orthorhombic Nb3MoRu in Cmcm; DFT-r2SCAN; interband ε2 (0.5 eV): 63; interband ε2 (0.75 eV): 50; interband ε2 (1 eV): 39; interband ε2 (1.25 eV): 41; interband ε2 (1.5 eV): 48; interband ε2 (2 eV): 40
non-crystalline Ge10Si5S85; r2SCAN with HSE06's shift (remark: a learned potential made the glass; this method failed a lab check: Tauc gap, between like materials); calculated Tauc gap: 2.39 eV
monoclinic Y2HfNbN4 in P2/m; DFT-r2SCAN; mean Bader charge (Y): 1.81 e; mean Bader charge (Hf): 2.20 e; mean Bader charge (Nb): 1.88 e; mean Bader charge (N): -1.92 e
tetragonal Nb3MoRu2 in P4/mmm; DFT (LDA) (remark: doubtful: it includes the strain energy of another functional's geometry); formation energy: -0.2 eV per atom
hexagonal Ti2Si3 in P63/mmc; PET-OMat-S (machine-learned potential); lowest optical phonon at the zone centre (negative if imaginary): 114.7 cm⁻¹
ScAl3N4 in Cm, Zr on Sc's site; r2SCAN with HSE06 band edges (remark: further charges may be stable); transition level above valence band (+1/0): 4.06 eV; transition level below conduction band (+1/0): 0.97 eV
cubic NaCl(110)/hexagonal LiO(11-20) stack; r2SCAN+rVV10; work of separation: 0.921 J/m²; shortest distance across: 2.30 Å; interface dipole: -0.622 eV
CaPdAu6 in P4/mmm; DFT-r2SCAN (remark: metallic, and in good metals electrons carry most of the heat); bulk over shear modulus: 8.71; longitudinal sound speed: 3.01 km/s; transverse sound speed: 0.95 km/s; mean sound speed: 1.08 km/s; Debye temperature: 123 K; minimum lattice thermal conductivity: 0.40 W/(m K)
non-crystalline Ge23In17Se60; r2SCAN with HSE06's shift (remark: a learned potential made the glass); refractive index at 1550 nm: 2.836
Sr2ScCrAsO3 in P4/nmm; DFT-r2SCAN (remark: metallic, and in good metals electrons carry most of the heat); bulk over shear modulus: 1.78; longitudinal sound speed: 5.62 km/s; transverse sound speed: 3.18 km/s; mean sound speed: 3.54 km/s; Debye temperature: 413 K; minimum lattice thermal conductivity: 1.0 W/(m K)
Y8Ge3Te5 in R-3m; r2SCAN+rVV10; field gradient Vzz (Ge): -0.88 ×10²¹ V/m²; field gradient's asymmetry (Ge): 0.75; quadrupole coupling size (Ge): 4.19 MHz; highest NQR line (Ge): 0.665 MHz
triclinic BaPtS6 in P-1; r2SCAN+rVV10 shifted to the HSE06 gap; calculated onset above band gap: 0.11 eV; onset of direct absorption at 10 per μm: 2.72 eV; direct absorption at 589 nm: 0.00 per μm; efficiency of an ideal solar cell 0.5 μm thick by direct absorption: 13.2 %